monoclinic Sc4ZrTi3In4 in C2/m by PBEsol → alloy formation enthalpy from the P63/mmc parent compounds ScZrIn and ScTiIn 3.551 meV per atom, Hill-averaged Poisson ratio 0.277, polycrystalline longitudinal sound velocity 5.028 km s⁻¹, transverse acoustic velocity vT in polycrystalline form 2.794 km s⁻¹, Debye temperature ΘD from the average sound velocity 338.0 K